## C14H12CoN2O10 (space group P-1, no. 2)
LC-ωPBE results
net moment: 3.00 μB/formula unit

## NaLuCo6O8 (space group R-3, no. 148)
r2SCAN results
net moment: 0.00 μB/formula unit

## Ti3VO8 (space group C2/m, no. 12)
PW91+U results
remark: another spin order may be lower
net moment: 1.00 μB/formula unit

## Bi2SbTe5 (space group C2/m)
r2SCAN+rVV10 results
net moment: 0.00 μB/formula unit